Calculated properties

Within r2SCAN, rhombohedral HfTa(AsO4)3 (R3c) is found to have a nearest neighbours (As–O) of 1.65 Å, a nearest neighbours (Ta–O) of 1.95 Å and a nearest neighbours (Hf–O) of 2.04 Å.

Within r2SCAN, orthorhombic Mo2Rh5Pt (Amm2) is found to have a nearest neighbours (Mo–Rh) of 2.68 Å, a nearest neighbours (Rh–Rh) of 2.69 Å and a nearest neighbours (Rh–Pt) of 2.71 Å.

Within r2SCAN, monoclinic Cr2FeIr8 (C2/m) is found to have a nearest neighbours (Cr–Ir) of 2.62 Å, a nearest neighbours (Ir–Ir) of 2.67 Å and a nearest neighbours (Fe–Ir) of 2.69 Å.

Within r2SCAN, monoclinic Ca2ZnGe (P21/m) is found to have a nearest neighbours (Zn–Ge) of 2.66 Å and a nearest neighbours (Ca–Zn) of 3.07 Å.